First-principles data

Calculations on antimony selenide in No. 11 with DFT-LDA yield a conventional cell volume (Z = 2) of 278.4 Å³. With r²SCAN, we obtain for Mg4Zn2S4TeSe in Cm a unit cell volume (Z = 2) of 568.9 Å³. With HSE, we obtain for Li2BaCrO4 in No. 121 a volume of the unit cell of 207.2 Å³, a number of atoms in the cell of 16 and a volume per atom of 12.95 Å³. Calculations on Sb2Te3 in R-3m with r²SCAN+rVV10 yield a unit cell volume (hexagonal axes) of 494.4 Å³ and a number of atoms in the cell of 15. Calculations on MgZr2Ru5Si2 in No. 127 with r²SCAN yield a volume of the unit cell (Z = 2) of 306.0 Å³ and a volume per atom of 15.30 Å³. Calculations on GeRuO4 in No. 109 with HSE yield a unit cell volume (24 atoms) of 236.9 Å³. With PBE+U, we obtain for Cs2CuCrF6 in No. 139 a unit cell volume of 364.8 Å³, a number of atoms in the cell of 20 and a volume per atom of 18.24 Å³. Calculations on Hg3S2F2 in No. 199 with r²SCAN+rVV10 yield a conventional cell volume (28 atoms) of 529.5 Å³ and a volume per atom of 18.91 Å³. Calculations on In2SnCl2Br2 in No. 12 with SCAN+rVV10 yield a unit-cell volume (Z = 2) of 445.3 Å³ and a volume per atom of 31.81 Å³. Calculations on LuCo3 in No. 166 with r²SCAN+D3 yield a unit cell volume (hexagonal axes, Z = 9) of 496.1 Å³. Calculations on VWFe4 in No. 164 with r²SCAN yield a volume of the unit cell (Z = 2) of 153.2 Å³. Calculations on rock-salt CsCl in Fm-3m with GGA-PBE yield a unit cell volume of 353.2 Å³ and a number of atoms in the cell of 8. Calculations on NaGaSe2O8 in No. 12 with DFT-LDA yield a unit cell volume of 295.8 Å³ and a number of atoms in the cell of 24. With PBE+D3, we obtain for Cu2InGaO4 in No. 164 a unit cell volume of 101.0 Å³ and a number of formula units Z of 1. With GGA-PBEsol, we obtain for Co2Pt6Cu5Ni3 in No. 5 (remark: doubtful: it relaxed to a cell whose proportions differ from the given one's by over 8%) a unit cell volume of 401.9 Å³, a number of formula units Z of 2 and a volume per atom of 12.56 Å³. With r²SCAN, we obtain for lautite (CuAsS) in Pnma a conventional cell volume (12 atoms) of 231.2 Å³.